Calculated properties

YRu2Ga2 [I4/mmm]
functional: r2SCAN
volume magnetization μ<sub>0M</sub>: 0.11 T
spin polarisation P(E<sub>F</sub>): -5 %

tetragonal Sr<sub>8</sub>Y [I4/mmm, #139]
functional: r2SCAN
volume magnetization μ<sub>0M</sub>: 0.014 T
spin polarisation P(E<sub>F</sub>): 17 %

monoclinic Cs<sub>2</sub>CrNp<sub>2</sub>Se<sub>6</sub> [C2/m, #12]
functional: r2SCAN+rVV10
volume magnetization μ<sub>0M</sub>: 0.32 T

NbFeNi14 [P4/mmm]
functional: r2SCAN
volume magnetization μ<sub>0M</sub>: 0.71 T
spin polarisation P(E<sub>F</sub>): -71 %